First-principles data

Formula & Symmetry & Functional & Frohlich mass (hole) [m_0] & Frohlich mass (electron) [m_0] \\
\hline
Sr3(BO3)2 & R-3c & r2SCAN meta-GGA & 2.9 & 0.48 \\
Cu2ZnSnS4 & Pmn21 & r2SCAN meta-GGA & 0.83 & 0.13 \\
zircon-type praseodymium orthovanadate & - & r2SCAN meta-GGA & 6.3 & 1.1 \\